The (110) surface of MoMnFeGa [F-43m] (4.1 Å film) was studied in DFT (PBEsol), where its net magnetic moment equals 0.83 μB per atom.